We ran r2SCAN meta-GGA on tetragonal HfTa₂Mo₃ in P4/mmm and found that its small-sphere absorption in water over the 400–700 nm range is 15 μm²/μm³ and its small-sphere absorption in water over the 700–1350 nm range is 3.8 μm²/μm³.

When hexagonal Y₂PtSi₃ in P6/mmm is calculated with r2SCAN meta-GGA, the principal component of the electric field gradient at the silicon site is -1.41 ×10²¹ V/m².

In experiments on LaP3O9 (amorphous), the refractive index is 1.6 (at 546.1 nm). When monoclinic LaP₃O₉ in Cc is calculated with r2SCAN shifted to the HSE06 gap, the static index of refraction (electronic only) is 1.53, the electronic dielectric constant is 2.35, the RI at 589 nm is 1.54, the Δn (long-wavelength limit) is 0.015, the birefringence at 589 nm is 0.016 and the νd is 75.

When tetragonal TiTa₄Ir₅ in P4/mmm is calculated with r2SCAN meta-GGA, the occupation n_3d per Ti atom is 2.8, the occupied Ti 3d band center relative to the Fermi level is -3.05 eV, the occupation n_5d per Ta atom is 3.9, the occupied Ta 5d band center relative to the Fermi level is -2.95 eV, the occupation n_5d per Ir atom is 7.9 and the occupied Ir 5d band center relative to the Fermi level is -3.51 eV.

We ran r2SCAN meta-GGA on tetragonal NiCuBi in P4/nmm and found that its ωp is 5.06 eV, its √⟨v_F²⟩ is 5.32 ×10⁵ m/s, its electrical resistivity times electron MFP is 10.8 ×10⁻¹⁶ Ω m², its ωp,min is 5.00 eV, its maximum Drude plasma frequency is 5.20 eV and its resistivity scaling figure of merit ρλ for the best axis is 10.5 ×10⁻¹⁶ Ω m².

We ran PBEsol+DMFT at 600 K on GaIr2O6 in P42/mnm (double counting: following, bands: pbesol, kelvin: 600) and found that its magnetic-ion PDOS normalized to the total DOS at the poorer DMFT gap edge (0 when the gap is absent or determined by a wide band) is 0.00 %.

When tetragonal Hf₂Sn in I4/mmm is calculated with MACE-MPA-0 (machine-learned potential), the average volume per atom is 21.6 Å³ per atom.

When triclinic C₃₀H₃₂N₂O₂ in P-1 (at 4 GPa) is calculated with r2SCAN+D3(BJ) (remark: without LO-TO splitting), the highest optical phonon frequency at Γ is 3219 cm-1.